Computed values

We ran r²SCAN+rVV10 on KZnF3(100) (Pm-3m) on GaSb(100) (F-43m) and found that its work of separation (WoS) is 0.575 J m⁻², its shortest nearest-neighbour distance across the interface is 1.97 Å and its interface dipole barrier is -0.387 eV.